DFT results

| Formula | Space group | Functional | Result |
|---|---|---|---|
| CaMgAsI | Pmm2 | PET-OMat-S (machine-learned potential) | unit cell volume (4 atoms) 149.5 Å³; volume per atom 37.37 Å³ |
| AlInB6P4Sb4 | Cm | PBE | unit cell volume (32 atoms) 562.9 Å³ |
| ordered ZnTe0.25S0.25Se0.5 | Pm | PBEsol | unit cell volume 183.2 Å³; number of atoms in the cell 8; volume per atom 22.90 Å³ |
| W2V5N7 | P-6m2 | PBEsol | conventional cell volume (14 atoms) 124.8 Å³ |